Calculated properties

crystal & symmetry & theory & result \\
\hline
sodium lithium aluminum hydride (NaLi$_2$AlH$_6$) & R$\bar{3}$ & r2SCAN & conventional cell volume (hexagonal axes, Z = 6) 568.8 Å³ \\
tin mercury sulfide (SnHgS$_2$) & P$\bar{3}$m1 & PET-OMAD-S (machine-learned potential) & cell volume V (Z = 1) 100.4 Å³ \\
Sc$_3$Sb$_2$Se & Immm & PET-OMAD-S (machine-learned potential) & conventional cell volume 274.0 Å³; number of atoms in the cell 12; volume per atom 22.83 Å³ \\
CoNi$_2$ intermetallic & Cmcm & r2SCAN & volume of the unit cell 126.8 Å³; number of atoms in the cell 12 \\
manganese iron silicide (Mn$_4$Fe$_5$Si$_3$) & Imm2 & r2SCAN & volume of the conventional unit cell 287.0 Å³; number of atoms in the cell 24 \\
zirconium molybdenum aluminum nitride (ZrMo$_2$AlN$_4$) & P3m1 & PBEsol & unit-cell volume (Z = 1) 97.74 Å³ \\
cesium scandium tin selenide (CsScSnSe$_4$) & Pmma & r²SCAN+rVV10 & unit cell volume 453.0 Å³; number of atoms in the cell 14 \\
BaLa2Ir & R3m & HSE06 & cell volume V (hexagonal axes, 12 atoms) 496.7 Å³; volume per atom 41.39 Å³ \\
zirconium tin oxide (ZrSnO$_4$) & I4$_1$/a & MS-PBEl & conventional cell volume (Z = 4) 280.5 Å³ \\
alumina & P6$_3$/mmc & r2SCAN & cell volume (Z = 2) 90.15 Å³ \\
PdPtGeSi & Pmn2$_1$ & PBEsol & cell volume 123.3 Å³; number of formula units Z 2 \\
Hg2Cd2S3Se & P3m1 & PBE & cell volume 219.8 Å³; number of atoms in the cell 8 \\